DFT results

According to DFT (PBE), trigonal CdHgS4Zn2 in P3m1, no. 156 has a unit cell volume of 185.8 Å³ and a number of atoms in the cell of 8.
According to DFT (PBEsol), rocksalt zinc(II) oxide has a unit cell volume of 77.63 Å³, a number of atoms in the cell of 8 and a volume per atom of 9.704 Å³.
At the r2SCAN meta-GGA level, tetragonal Ba2O6PbSn in P4/mmm, no. 123 shows a volume of the conventional unit cell (10 atoms) of 149.4 Å³.
According to DFT (PBEsol), orthorhombic Na2PdS2 in Cmc21, no. 36 has a cell volume V of 394.6 Å³, a number of atoms in the cell of 20 and a volume per atom of 19.73 Å³.
At the r2SCAN meta-GGA level, cubic TaZn in Pm-3m, no. 221 shows a cell volume V of 31.42 Å³, a number of atoms in the cell of 2 and a volume per atom of 15.71 Å³.
At the r2SCAN meta-GGA level, Ca2MgO2I2 in C2/m shows a volume of the conventional unit cell of 323.7 Å³ and a number of atoms in the cell of 14.
At the r2SCAN meta-GGA level, tetragonal Hf2O8ScTa in I-4, no. 82 shows a unit-cell volume (24 atoms) of 261.5 Å³.
According to rSCAN, cubic AuZn2Zr in Fm-3m, no. 225 has a volume of the conventional unit cell of 263.3 Å³ and a number of formula units Z of 4.
According to rev-vdW-DF2, trigonal MoPtSe6Sn in P3m1, no. 156 has a cell volume of 204.0 Å³ and a number of formula units Z of 1.
According to DFT-LDA, tetragonal HgMnTe2 in P-4m2, no. 115 has a volume of the unit cell of 123.6 Å³ and a number of formula units Z of 1.
At the DFT (PBEsol) level, rhombohedral Mg2S2Se3Zn3 in R3m, no. 160 shows a unit-cell volume (hexagonal axes) of 673.1 Å³ and a number of formula units Z of 3.
At the HSE06 hybrid DFT level, TiPt5 in Cmmm shows a unit cell volume of 180.0 Å³ and a number of formula units Z of 2.
At the PBE+U level, monoclinic AgO6Si2V in C2/c, no. 15 shows a volume of the unit cell (Z = 4) of 463.6 Å³ and a volume per atom of 11.59 Å³.
At the Stillinger-Weber (force field) level, beta-HgS in F-43m shows a volume of the unit cell (Z = 4) of 201.0 Å³.
According to DFT (PBE), GaAl2B2N5 in R3m has a cell volume (hexagonal axes, 30 atoms) of 269.9 Å³.
According to HSE06 hybrid DFT, orthorhombic Ag5Ni in Cmmm, no. 65 has a cell volume V (12 atoms) of 197.5 Å³ and a volume per atom of 16.46 Å³.
According to MACE-MPA-0 (machine-learned potential), trigonal InN2Sc in P3m1, no. 156 has a cell volume of 242.7 Å³ and a number of formula units Z of 4.
According to r2SCAN+D3(BJ), tetragonal CS2Zr2 in I4/mmm, no. 139 has a conventional cell volume (Z = 2) of 207.2 Å³.
According to DFT (PBEsol), monoclinic Co2Rh2Ru3 in C2/m, no. 12 has a unit cell volume (Z = 2) of 176.3 Å³.
At the DFT (PBEsol) level, CaAcN3 in Cm shows a unit cell volume of 158.0 Å³ and a number of formula units Z of 2.
According to DFT (PBEsol), Mg3Lu4Al in P4/mmm has a unit cell volume (8 atoms) of 190.4 Å³.
According to r2SCAN meta-GGA, tetragonal Fe6H8Hf3 in I41/a, no. 88 has a volume of the unit cell (Z = 4) of 622.9 Å³ and a volume per atom of 9.160 Å³.
At the r2SCAN meta-GGA level, Mn5SiB2 in I4/mcm shows a volume of the unit cell of 324.2 Å³ and a number of formula units Z of 4.
According to r2SCAN+rVV10, hexagonal AsCaK in P63/mmc, no. 194 has a volume of the unit cell (Z = 2) of 159.2 Å³.
According to N12, Al4NP2Bi in Pmm2 (remark: doubtful: it relaxed to a cell whose proportions differ from the given one's by over 8%) has a conventional cell volume of 151.8 Å³, a number of formula units Z of 1 and a volume per atom of 18.98 Å³.
According to PET-OMat-S (machine-learned potential), orthorhombic Au5Cr3 in Cmmm, no. 65 (remark: not the ground state) has a unit cell volume of 274.6 Å³ and a number of formula units Z of 2.
According to DFT (PBEsol), monoclinic Ge5SeSnTe5 in Cm, no. 8 has a conventional cell volume (Z = 2) of 629.0 Å³ and a volume per atom of 26.21 Å³.
At the r2SCAN meta-GGA level, rhombohedral AuRh2Si4 in R-3m, no. 166 shows a unit cell volume (hexagonal axes) of 329.1 Å³ and a number of formula units Z of 3.
According to SevenNet-0 (machine-learned potential), tetragonal GaGeHf4 in I422, no. 97 has a volume of the conventional unit cell of 235.9 Å³, a number of formula units Z of 2 and a volume per atom of 19.66 Å³.
According to optB86b-vdW, hexagonal B21W5 in P63/m, no. 176 has a conventional cell volume (Z = 2) of 445.1 Å³.
According to r2SCAN meta-GGA, LiZnN in F-43m has a cell volume V of 115.4 Å³ and a number of formula units Z of 4.
According to HSEsol, Ca5(BO3)3F in Cm has a cell volume V (36 atoms) of 442.8 Å³.